With SevenNet-0 (machine-learned potential), we obtain for Cd5S3Se2 in Cm, #8 a volume of the unit cell of 553.6 Å³ and a number of formula units Z of 2. Calculations on SrW2O7 in P-1 with r²SCAN yield a volume of the unit cell (20 atoms) of 305.6 Å³. With rMS-RPBEl, we obtain for BiAgF4 in P4/mmm, #123 a volume of the unit cell (6 atoms) of 97.17 Å³. Calculations on RhNaCs2Cl6 in Fm-3m, #225 with PET-MAD-S 1.6 (machine-learned potential) yield a volume of the unit cell of 1086 Å³, a number of formula units Z of 4 and a volume per atom of 27.16 Å³. With GGA-PBEsol, we obtain for LuAlO3 (LuAP) in R32, #155 a volume of the unit cell (hexagonal axes) of 324.2 Å³, a number of formula units Z of 6 and a volume per atom of 10.81 Å³. With r²SCAN+rVV10, we obtain for In3Ga3SSe5 in Cm a volume of the unit cell of 638.9 Å³, a number of atoms in the cell of 24 and a volume per atom of 26.62 Å³. With PET-MAD-S 1.6 (machine-learned potential), we obtain for Sn2Sb2SeTe4 in Cm, #8 a volume of the unit cell of 598.6 Å³ and a number of formula units Z of 2. Calculations on Ga2In3P2As3 in R3m, #160 with r²SCAN+D3(BJ)-ATM+SOC yield a volume of the unit cell (hexagonal axes) of 744.0 Å³ and a number of formula units Z of 3. With PET-OMat-S (machine-learned potential), we obtain for LaPd2Ge3 in P6/mmm a volume of the unit cell of 116.2 Å³ and a number of formula units Z of 1. Calculations on CdHOBr in P63mc with AM05 yield a volume of the unit cell of 131.2 Å³ and a number of atoms in the cell of 8. Calculations on Ga3Ni2Ba2Ge in Cm, #8 with r²SCAN yield a volume of the unit cell (16 atoms) of 349.0 Å³. With GFN1-xTB (tight binding), we obtain for Si2Ge3 in R3m, #160 a volume of the unit cell (hexagonal axes) of 701.5 Å³ and a number of formula units Z of 6.